Simulation summary

* orthorhombic MgGeN2 (Pna21): r²SCAN minimum germanium–nitrogen bond distance d_min 1.85 angstrom, minimum magnesium–nitrogen bond distance d_min 2.07 angstrom
* Ca2MgPt3 (R-3m): r²SCAN minimum magnesium–platinum bond distance d_min 2.64 angstrom, minimum calcium–platinum bond distance d_min 3.08 angstrom
* CsK2CrCl8 (P2/m): r2SCAN+U+rVV10 minimum chromium–chlorine bond distance d_min 2.32 angstrom, nearest-neighbour Cl–Cl distance 2.61 angstrom, minimum potassium–chlorine bond distance d_min 3.10 angstrom, minimum cesium–chlorine bond distance d_min 3.58 angstrom
* Ca4ZnGa (P4/mmm): r²SCAN minimum calcium–gallium bond distance d_min 3.15 angstrom, minimum calcium–zinc bond distance d_min 3.15 angstrom